{"compound": "MgCdSe2(112)", "space_group": "No. 115", "system": "top layer MgCdSe2, then MgCdSe2, from the bulk band edges", "method": "r²SCAN+rVV10", "surface electron affinity [eV]": 4.23}
{"compound": "magnesium telluride", "space_group": "No. 160", "system": "holes in the valence band", "method": "HSE06+SOC", "Seebeck coefficient S at T = 300 K and doping concentration 1e+18 cm⁻³ [μV K⁻¹]": 546, "Seebeck coefficient S at T = 300 K and doping concentration 1e+19 cm⁻³ [μV K⁻¹]": 349, "Seebeck coefficient S at T = 300 K and doping concentration 1e+20 cm⁻³ [μV K⁻¹]": 164, "Seebeck coefficient S at T = 300 K and doping concentration 1e+21 cm⁻³ [μV K⁻¹]": 42}